Y8SiTe3Se3 (space group R-3m), neutral Y vacancy, site 6c at 0 0 0.26, Y-rich | r2SCAN+rVV10 | unrelaxed defect formation energy 1.17 eV
FrMnBr$_3$ (space group P6$_3$/mmc) | r2SCAN+U+rVV10 | formation energy per atom -1.6 eV per atom
LaInBi$_3$ (space group P2$_1$/m) | r2SCAN+rVV10 | La 5d contribution to N(E$_F$) in states per eV per La atom 0.23 | La 4f contribution to N(E$_F$) in states per eV per La atom 0.081 | In 5s contribution to N(E$_F$) in states per eV per In atom 0.14 | In 5p contribution to N(E$_F$) in states per eV per In atom 0.15 | Bi 6s contribution to N(E$_F$) in states per eV per Bi atom 0.021 | Bi 6p contribution to N(E$_F$) in states per eV per Bi atom 0.28
Al$_7$BN$_8$ (space group Cm), magnesium interstitial (Mg$_{i}$) | r2SCAN with HSE06 band edges | 0–0 transition energy for hole capture starting from charge state +1 2.93 eV | mean phonon energy E$_{ph}$ for capture of a hole by the +1 charge state 85 meV
Mg$_2$Ir$_6$B (space group Fm$\bar{3}$m) | DFT-r2SCAN | volume per atom 14 A^3/atom
Fddd Ag2SO4(001) on P-3m1 SrMg2As2(0001) | r2SCAN+rVV10 | work of separation (WoS) 1.24 J m-2 | shortest nearest-neighbor distance across the interface 1.93 Å | interface dipole Δ 1.62 eV
K$_2$CeBr$_4$Cl$_2$ (space group C2/m) | r2SCAN+rVV10 | ⟨q$_{Bader}$⟩(K) 0.88 e | ⟨q$_{Bader}$⟩(Ce) 2.08 e | ⟨q$_{Bader}$⟩(Br) -0.63 e | ⟨q$_{Bader}$⟩(Cl) -0.67 e
C$_{16}$H$_{17}$N$_3$O$_3$ (space group P$\bar{1}$) | DFT-HSE06 | calculated bandgap 4.5 eV
Pb$_3$HgS$_2$Se$_2$ (space group R3m) | DFT-HSE06 | volume per atom 27 A^3/atom
Na$_2$ZnSn$_2$S$_6$ (space group Fdd2) | r2SCAN+rVV10 | Zn 3d orbital occupancy per atom 10 | centroid of the occupied Zn 3d PDOS (E$_{VBM}$ = 0) -5.44 eV | Sn 5s orbital occupancy per atom 1.2 | centroid of the occupied Sn 5s PDOS (E$_{VBM}$ = 0) -7.96 eV | Sn 5p orbital occupancy per atom 2.0 | S 3p orbital occupancy per atom 4.8
Mo$_3$Ge/AlGaN$_2$ (10$\bar{1}$0) Schottky contact | DFT-r2SCAN | interfacial energy γ 1.99 J m-2
YNiSb (space group F-43m) | DFT-r2SCAN | average Bader volume of Y 15.4 Å^3 | average Bader volume of Ni 17.1 Å^3 | average Bader volume of Sb 30.9 Å^3
Cs$_3$RbSr$_2$Ca$_2$As$_4$ (space group Fmm2) | rev-vdW-DF2 | direction-averaged hole mass m$_h$ (harmonic mean) 0.892 m_0 | ΔH$_{mix}$ relative to Rb$_2$SrCaAs$_2$ (P$\bar{4}$m2) and Cs$_2$SrCaAs$_2$ (P$\bar{4}$m2) 1.760 meV per atom
Na$_3$Sc$_2$PaSe$_6$ (space group C2/m) | DFT-r2SCAN | magnetization M 0.0 μ_B/atom
FeAu$_3$O$_6$ (space group C2/m), at a temperature of 600 K | r2SCAN+U | frequency at which the normalised accumulated lattice thermal conductivity reaches 50% 67 cm^-1 | frequency at which the normalised accumulated lattice thermal conductivity reaches 90% 151 cm^-1
Ba2MgZn4In3 (space group P-4m2) | DFT-r2SCAN | unscreened Drude ħω_p 4.50 eV | smallest principal Drude plasma energy ħω_p 4.17 eV | lowest bulk plasmon energy 10.45 eV | −Re(ε)/Im(ε) at a wavelength of 633 nm 0.10 | absorptance averaged over the solar spectrum in the opaque limit 39 % | luminous transmittance of a 10 nm thick film 25 %
CeAm5N6 (space group C2/m) | DFT-r2SCAN | Am 5f orbital occupancy per atom 6.3 | centre of gravity of the occupied Am 5f states with respect to the Fermi energy -0.74 eV | N 2p orbital occupancy per atom 3.8 | centre of gravity of the occupied N 2p states with respect to the Fermi energy -2.72 eV
GaTi8N4 (space group I4/m) | DFT-r2SCAN | unscreened Drude ħω_p 2.69 eV | smallest principal Drude plasma energy ħω_p 1.93 eV | lowest bulk plasmon energy 14.87 eV | absorptance averaged over the solar spectrum in the opaque limit 45 % | luminous transmittance of a 10 nm thick film 26 % | spectral extent of optical hyperbolicity 0.00 eV
Ga$_3$AlN$_2$P$_2$ (space group Cm) | PET-OMat-S+D3(BJ) (machine-learned potential) | lowest optical phonon frequency at Γ (imaginary shown as negative) 80.95 cm^-1
Li$_4$Ca(BO$_3$)$_2$ (space group Pnnm), electrons as charge carriers | r2SCAN + SOC | Seebeck coefficient S at room temperature and doping concentration 1e+18 cm⁻³ -438 uV/K | Seebeck coefficient S at room temperature and doping concentration 1e+19 cm⁻³ -245 uV/K | Seebeck coefficient S at room temperature and doping concentration 1e+20 cm⁻³ -87 uV/K
Zr$_3$Pd$_4$As$_4$ (space group I$\bar{4}$2m), at the lattice parameters of Zr$_3$Pd$_4$Sb$_4$ | DFT-r2SCAN | lowest optical phonon frequency at Γ (imaginary shown as negative) 80.59 cm^-1
Zr$_2$GeN (space group P6$_3$/mmc) | DFT-r2SCAN | C$_{11}$ 239 GPa | C$_{12}$ 111 GPa | C$_{13}$ 134 GPa | C$_{33}$ 272 GPa | C$_{44}$ 118 GPa
MoCo$_8$ (space group I4/mmm) | DFT-r2SCAN | density of states at the Fermi level 0.98 per eV per atom
Dy$_2$Cu(SO$_4$)$_2$(TeO$_3$)$_2$ (001) surface (space group P$\bar{1}$), outermost layer Dy, subsurface O | DFT-r2SCAN (remark: 4f levels left out) | calculated E$_g$(surface) 1.39 eV